NdFe2Ge2 (space group I4/mmm) by DFT-r2SCAN (remark: 4f moments left out) → slope of ln(magnetic moment) vs. ln(volume) 0.61, bulk modulus B 107 GPa
Cu2MgCl4 (space group P-42m) by r2SCAN+D3(BJ) → min. optical phonon freq. at Γ (imag. as negative) 41.09 cm-1, average high-frequency dielectric constant 3.379, static refractive index n(0) averaged over directions 1.838, signed birefringence (nε − nω) -0.039
ordered Ga₀.₅Al₀.₅N (space group P3m1) by DFT (LDA) → relative total energy (R3m phase taken as zero) -11.28 meV/atom
clinopyroxene CaNiGe₂O₆, for T = 300 K by r2SCAN+U → κL along a in a single 100 nm grain 3.7 W/mK, lattice thermal conductivity along the b axis within a single 100 nm grain 3.3 W/mK, single-grain lattice thermal conductivity κl (c axis, 100 nm grain) 5.5 W/mK